Within PET-OMat-S (machine-learned potential), Pt$_{3}$CuAl$_{4}$ in R3, #146 is found to have a unit-cell volume (hexagonal axes) of 350.2 Å³ and a number of formula units Z of 3.